First-principles data

We ran GGA-PBE on monoclinic NiPtAl (space group C2/m) and found that its cell volume V (Z = 4) is 160.6 Å³.
We ran GGA-PBEsol on α-quartz silica (space group P3221) and found that its cell volume (9 atoms) is 116.1 Å³.
When trigonal In3P2As (space group P3m1) is calculated with MACE-MPA-0 (machine-learned potential), the unit cell volume is 165.8 Å³, the number of formula units Z is 1 and the volume per atom is 27.63 Å³.
We ran r²SCAN on orthorhombic Ba3CuMnSbO9 (space group Cmc21) and found that its unit cell volume (Z = 4) is 804.0 Å³ and its volume per atom is 13.40 Å³.
We ran PET-MAD-S 1.6 (machine-learned potential) on monoclinic AlGa3O6 (space group Cm) and found that its volume of the conventional unit cell is 203.5 Å³ and its number of atoms in the cell is 20.
We ran GGA-PBE on orthorhombic CrTaO4 (chromium tantalate) (space group Cmmm) and found that its unit cell volume (Z = 2) is 132.7 Å³ and its volume per atom is 11.06 Å³.
When Ni4Fe3Pt (space group I4/mmm) is calculated with EAM (force field), the conventional cell volume is 179.7 Å³, the number of formula units Z is 2 and the volume per atom is 11.23 Å³.
We ran N12 on Rb3CrSe4 (space group I-43m) and found that its volume of the unit cell is 553.2 Å³, its number of atoms in the cell is 16 and its volume per atom is 34.58 Å³.
When tetragonal WMn2Zn (space group P4/mmm) is calculated with HSE12 (remark: doubtful), the volume of the conventional unit cell (Z = 1) is 62.77 Å³.
When cubic Pb4TeSe3 (space group Pm-3m) is calculated with LDA, the unit cell volume is 226.3 Å³ and the number of formula units Z is 1.
When tetragonal ZnCdO2 (space group P4/mmm) is calculated with GGA-PBEsol, the cell volume is 45.97 Å³ and the number of formula units Z is 1.
When orthorhombic Sc4RuCl6 (space group Pbam) is calculated with r2SCAN+rVV10, the cell volume is 549.6 Å³, the number of atoms in the cell is 22 and the volume per atom is 24.98 Å³.
When K2Sb2STe2Se (space group P1) is calculated with AM05, the unit-cell volume is 291.0 Å³ and the number of formula units Z is 1.
We ran r²SCAN on TlGa3AlSb5 (space group R3m) and found that its cell volume V (hexagonal axes) is 918.6 Å³ and its number of atoms in the cell is 30.
When triclinic Rb2AgPS4 (space group P-1) is calculated with HSE, the unit cell volume (16 atoms) is 455.2 Å³ and the volume per atom is 28.45 Å³.
When rock-salt scandium nitride (space group Fm-3m) is calculated with HSE, the volume of the unit cell is 90.44 Å³, the number of atoms in the cell is 8 and the volume per atom is 11.31 Å³.
We ran MACE-MPA-0 (machine-learned potential) on tetragonal Hf3TiCN3 (space group P4mm) and found that its unit cell volume is 91.05 Å³ and its number of atoms in the cell is 8.
We ran r²SCAN on trigonal Fe2Ni (space group P-3m1) and found that its unit cell volume (6 atoms) is 69.45 Å³.
When tetragonal Cs2AlF5 (cesium pentafluoroaluminate) (space group P4/mmm) is calculated with LDA, the unit cell volume (Z = 1) is 149.3 Å³.
We ran r²SCAN on tetragonal ZrZn11 (space group I41/amd) and found that its volume of the unit cell is 704.2 Å³ and its number of formula units Z is 4.
We ran LDA on orthorhombic InI (indium(I) iodide) (space group Cmcm) and found that its cell volume V (Z = 4) is 262.1 Å³.
When La2AlSiH3 (space group Pm) is calculated with r²SCAN, the conventional cell volume is 113.3 Å³, the number of atoms in the cell is 7 and the volume per atom is 16.18 Å³.
When orthorhombic In2Ga2AlSb5 (space group C2221) is calculated with r²SCAN, the unit cell volume is 1258 Å³ and the number of atoms in the cell is 40.
We ran r²SCAN on AuAsTe4 (space group C2/m) and found that its cell volume V (12 atoms) is 323.7 Å³.
When tetragonal Zr5Ni2Rh (space group P-4m2) is calculated with SevenNet-0 (machine-learned potential), the volume of the unit cell (Z = 1) is 145.4 Å³.
We ran r²SCAN on hexagonal KPtP (space group P-6m2) and found that its unit cell volume (3 atoms) is 71.64 Å³.
We ran r²SCAN on tetragonal Be2SnSiP4 (space group I-4) and found that its cell volume V (16 atoms) is 291.6 Å³ and its volume per atom is 18.22 Å³.
We ran SevenNet-l3i5+D3(BJ) (machine-learned potential) on tetragonal Zn3Pb2S4Se (space group I-4m2) and found that its cell volume is 505.7 Å³ and its number of atoms in the cell is 20.
We ran PET-OMat-S (machine-learned potential) on orthorhombic Ge2N2O (space group Cmc21) and found that its volume of the unit cell (Z = 4) is 284.8 Å³ and its volume per atom is 14.24 Å³.
We ran HSE06+D3 on hexagonal YFBr2 (space group P63/mmc) and found that its conventional cell volume (8 atoms) is 194.8 Å³.
We ran r²SCAN on orthorhombic YAlSi (space group Cmcm) and found that its cell volume (Z = 4) is 235.0 Å³ and its volume per atom is 19.58 Å³.
When orthorhombic InSCl (space group Pmmn) is calculated with r2SCAN+rVV10, the unit cell volume (6 atoms) is 143.0 Å³.